{"formula": "AuGaZrO4", "sg": "#15", "xc": "r2SCAN+rVV10", "total spin moment per formula unit [μB]": 0.00}
{"formula": "infinite-layer LaNiO2", "xc": "PBE+U", "remark": "in its own antiferromagnetic order", "total spin moment per formula unit [μB]": 0.00}
{"formula": "Ni2Be2P", "sg": "#107", "xc": "r2SCAN meta-GGA", "total spin moment per formula unit [μB]": 0.00}
{"formula": "FePt2Ni", "sg": "#187", "xc": "DFT (PBE)", "remark": "another spin order may be lower", "total spin moment per formula unit [μB]": 4.19}
{"formula": "CePt2", "sg": "#227", "xc": "HSE06 hybrid DFT", "remark": "in its own antiferromagnetic order", "total spin moment per formula unit [μB]": 0.00}
{"formula": "MgBe2S4", "sg": "P21/c", "xc": "r2SCAN meta-GGA", "total spin moment per formula unit [μB]": 0.00}
{"formula": "Er2CuAu", "sg": "#225", "xc": "r2SCAN+SOC", "remark": "another spin order may be lower", "total spin moment per formula unit [μB]": 5.53}
{"formula": "copper sulfate", "sg": "#216", "xc": "WC", "remark": "another spin order may be lower", "total spin moment per formula unit [μB]": 1.00}